Computed values

* AgF$_{4}$In in R$\bar{3}$m: HSE06 calculated band gap E$_{g}$ 2.82 eV
* AgScUSe4 in Imma: HSE06 calculated band gap E$_{g}$ 1.75 eV
* Cl$_{8}$H$_{2}$TlZr in C2/m: r2SCAN+rVV10 calculated band gap E$_{g}$ 0.00 eV
* (1 1 0)-oriented AgY$_{5}$ surface in P4/mmm, 5.0 Å film: r2SCAN calculated band gap E$_{g}$ 0.00 eV
* NiO2 in R-3m, sheet, 4 layers: HSE12 calculated band gap E$_{g}$ 3.17 eV
* O$_{4}$SnTi in I4$_{1}$md: GW (G₀W₀@r2SCAN) calculated band gap E$_{g}$ 3.66 eV
* FeO$_{6}$Sr$_{2}$Zn in Fm$\bar{3}$m, at 6 GPa: LDA calculated band gap E$_{g}$ 0.00 eV
* Zn3SSe2 in Imm2: LDA calculated band gap E$_{g}$ 1.25 eV
* InN in F-43m, +1.2% uniaxial strain along [111]: r2SCAN calculated band gap E$_{g}$ 0.00 eV [experimental value: unstrained InN (zincblende, F-43m): band gap 0.61 eV (direct)]
* GaInTe$_{2}$ in I222, at 1 GPa: LDA calculated band gap E$_{g}$ 0.00 eV
* BeNa$_{2}$Se$_{2}$ in Ibam: DD-RSH-CAM with spin-orbit coupling calculated band gap E$_{g}$ 4.77 eV
* BiSe$_{3}$Sr in P2$_{1}$2$_{1}$2$_{1}$: HSE06 calculated band gap E$_{g}$ 0.94 eV